{"formula": "β-lead(IV) oxide", "sg": "P42/mnm", "xc": "PBE", "unit cell volume [Å³]": 88.99, "number of atoms in the cell": 6}
{"formula": "La5Zn2Ga", "sg": "I4/mcm", "xc": "r2SCAN", "unit cell volume (Z = 4) [Å³]": 951.4}
{"formula": "Sb4S3SeTe2", "sg": "R3m", "xc": "HSE06+D3(BJ)", "unit cell volume (hexagonal axes) [Å³]": 769.1, "number of formula units Z": 3}
{"formula": "Tl2Te5O13", "sg": "P-1", "xc": "r²SCAN+rVV10", "unit cell volume (Z = 2) [Å³]": 596.4, "volume per atom [Å³]": 14.91}
{"formula": "IrCuMgGa", "sg": "I-4m2", "xc": "PBEsol", "unit cell volume [Å³]": 111.3, "number of atoms in the cell": 8}
{"formula": "Zr3TiMn8", "sg": "P3m1", "xc": "PBE", "unit cell volume [Å³]": 167.4, "number of atoms in the cell": 12}
{"formula": "silver(I) selenide (Ag2Se)", "sg": "Pnma", "xc": "r2SCAN", "unit cell volume (Z = 4) [Å³]": 244.8}
{"formula": "ZrNbSi2", "sg": "Pmmm", "xc": "PBEsol", "unit cell volume [Å³]": 65.80, "number of formula units Z": 1, "volume per atom [Å³]": 16.45}